{"formula": "Cr2V2OF6", "sg": "No. 227", "xc": "r2SCAN+U", "mean Bader charge (Cr) [e]": 1.55, "mean Bader charge (V) [e]": 1.61, "mean Bader charge (O) [e]": -1.36, "mean Bader charge (F) [e]": -0.83}
{"formula": "SrMgCr2O8", "sg": "No. 164", "xc": "r2SCAN", "mean Bader charge (Sr) [e]": 1.71, "mean Bader charge (Mg) [e]": 1.78, "mean Bader charge (Cr) [e]": 2.21, "mean Bader charge (O) [e]": -0.99}
{"formula": "iodine pentoxide", "sg": "No. 14", "xc": "r2SCAN", "mean Bader charge (I) [e]": 2.76, "mean Bader charge (O) [e]": -1.10}
{"formula": "CaZnPb", "sg": "P63mc", "xc": "r2SCAN", "mean Bader charge (Ca) [e]": 1.36, "mean Bader charge (Zn) [e]": -0.27, "mean Bader charge (Pb) [e]": -1.09}
{"formula": "Fr2(NH3)H2", "sg": "No. 8", "xc": "r2SCAN", "mean Bader charge (Fr) [e]": 0.80, "mean Bader charge (N) [e]": -1.29, "mean Bader charge (H) [e]": -0.06}
{"formula": "VWMo", "sg": "No. 107", "xc": "r2SCAN", "mean Bader charge (V) [e]": 0.74, "mean Bader charge (W) [e]": -0.47, "mean Bader charge (Mo) [e]": -0.27}
{"formula": "CaMgGa4", "sg": "No. 187", "xc": "r2SCAN", "mean Bader charge (Ca) [e]": 1.31, "mean Bader charge (Mg) [e]": 1.57, "mean Bader charge (Ga) [e]": -0.72}
{"formula": "NbNi14Al", "sg": "P4/mmm", "xc": "r2SCAN", "mean Bader charge (Nb) [e]": 1.24, "mean Bader charge (Ni) [e]": -0.24, "mean Bader charge (Al) [e]": 2.06}
{"formula": "W2Co5Rh", "sg": "No. 38", "xc": "r2SCAN", "mean Bader charge (W) [e]": 0.78, "mean Bader charge (Co) [e]": -0.17, "mean Bader charge (Rh) [e]": -0.72}
{"formula": "Sc2IrZn", "sg": "No. 225", "xc": "r2SCAN", "mean Bader charge (Sc) [e]": 1.57, "mean Bader charge (Ir) [e]": -2.42, "mean Bader charge (Zn) [e]": -0.71}
{"formula": "MnHBr4", "sg": "No. 2", "xc": "r2SCAN+U+rVV10", "mean Bader charge (Mn) [e]": 1.42, "mean Bader charge (H) [e]": 0.24, "mean Bader charge (Br) [e]": -0.41}
{"formula": "LaMg2PtSn", "sg": "I4mm", "xc": "r2SCAN", "mean Bader charge (La) [e]": 1.57, "mean Bader charge (Mg) [e]": 1.49, "mean Bader charge (Pt) [e]": -2.69, "mean Bader charge (Sn) [e]": -1.85}